Computed values

Formula & Space group & Functional & Remark & Result \\
\hline
orthorhombic CuPSe & Pnma & PBEsol & metallic, and in good metals electrons carry most of the heat; the lattice part leaves out scattering by electrons, so may be too high & lowest optical phonon at the zone centre (negative if imaginary) 45.15 cm⁻¹; mean lattice thermal conductivity at 300 K 6.704 W/(m K); mean lattice thermal conductivity at 300 K with a single isotope of each element 6.806 W/(m K) \\
monoclinic Mg2SrWO6 & C2/m & r2SCAN & - & lowest optical phonon at the zone centre (negative if imaginary) -53.89 cm⁻¹; mean electronic relative permittivity 3.696; long-wavelength refractive index (mean over directions) 1.923 \\
Ga5Sn & Cmmm & HSE06 & doubtful: it relaxed to a cell whose proportions differ from the given one's by over 8% & lowest optical phonon at the zone centre (negative if imaginary) -29.37 cm⁻¹ \\
Ti3Cu2NiGaAl2 & Amm2 & PBEsol & - & lowest optical phonon at the zone centre (negative if imaginary) 127.5 cm⁻¹ \\